CsMn4O8 (space group No. 87); PBE+U; unit cell volume: 311.0 Å³; number of atoms in the cell: 26
tricesium bismuthide (Cs3Bi) (space group No. 225); SevenNet-l3i5 (machine-learned potential); unit cell volume (16 atoms): 850.4 Å³